DFT results

* Al$_8$Ga$_3$ [C2/m]: r2SCAN Re ε$_r$ at 633 nm wavelength -61, ε$_2$ at 633 nm 29
* Cu$_3$LiNa$_2$Ge$_6$ [R32]: PET-OMat-S (machine-learned potential) (remark: without LO-TO splitting) ω$_{max}$(Γ) 234 cm^-1
* TiVSiC$_3$ [P3m1], shear strain of +1.2% between the [11$\bar{2}$0] and [1$\bar{1}$00] directions: PBEsol min. optical phonon freq. at Γ (imag. as negative) 96.63 cm^-1
* BaI$_2$ [P$\bar{6}$2m]: r²SCAN+rVV10 and r²SCAN (remark: signs depend on the cell's orientation) piezoelectric matrix element e$_{11}$ (stress-charge form) -0.43 C/m²
* GaMnCoO$_4$ [P4$_1$22]: HSE06 magnitude of the largest Mn magnetic moment within atomic spheres 4.01 μ_B
* Ru$_4$Si$_3$(001) (Pnma)/Ga$_2$Te$_5$(101) (I4/m): r²SCAN+rVV10 (remark: this method failed a lab check: work of separation) work per unit area to separate the interface into two free surfaces 1.94 J/m^2
* Ba3AlO [Pm-3m], (111) surface, ending in half a plane of O over Ba3Al: r²SCAN+rVV10 direction-averaged surface stress (tensile positive) -0.2 N/m
* Y4GaCTe [Cmcm]: r2SCAN density of states at the Fermi level 0.56 per eV per atom
* SnZnSrSe$_4$ [Ama2]: r2SCAN average volume per atom 28.6 Å³/atom
* C$_{12}$H$_{13}$ClN$_2$O$_4$ [P2$_1$]: r²SCAN+rVV10 electron effective mass along the a axis 2.8 m_e, electron effective mass m$_e$* along the b direction 8.9 m_e, effective electron mass along c* 22 m_e
* NbPd2Al3 [P4/mmm]: PET-OMAD-S (machine-learned potential) Voigt–Reuss–Hill shear modulus 51.98 GPa, VRH-averaged elastic modulus E 139.9 GPa, C11 211.0 GPa, C12 103.5 GPa, C13 140.3 GPa, C33 168.2 GPa
* LiNbO3-type ZnSnO3 [R3c], Li on Zn's site: r²SCAN with HSE06 band edges no-phonon line energy for electron trapping by the defect in charge state 0 2.35 eV, Franck–Condon relaxation energy on electron trapping by the 0 charge state 1.11 eV, mean phonon energy ħω for electron capture at q = 0 49 meV, lower bound on the Huang–Rhys factor S for electron capture in charge state 0 22.5, classical barrier for nonradiative electron capture in the 0 charge state 0.35 eV, E$_{em}$ (radiative e⁻ capture, initial charge 0) 1.24 eV
* 2H-CrS$_2$: r²SCAN+rVV10 V$_{zz}$(Cr) -5.02 ×10²¹ V/m², η of the EFG at Cr 0.74, magnitude of C$_Q$(Cr) 18.2 MHz, maximum chromium nuclear quadrupole resonance (NQR) frequency 9.89 MHz, V$_{zz}$(S) -6.18 ×10²¹ V/m², η of the EFG at S 0.07
* Tl$_2$PbSe$_2$O$_8$ [R$\bar{3}$m]: r²SCAN+rVV10 formation energy relative to the convex hull 0.0 meV per atom, cohesive energy per atom 3.79 eV atom⁻¹, density ρ 7.21 g/cm³, E$_{form}$ (SOC) -0.962 eV atom⁻¹
* PbPr2PdO7 [Imma], neutral O vacancy: r2SCAN (remark: 4f moments left out) net magnetic moment of the vacancy supercell relative to the pristine supercell 0.00 μ_B
* quartz (SiO$_2$) [P3$_2$21], O$_\text{i}$: HSE06 zero-phonon energy for hole capture at a centre of charge -1 4.11 eV, E$_{rel}$ (h⁺ capture at q = -1) 3.48 eV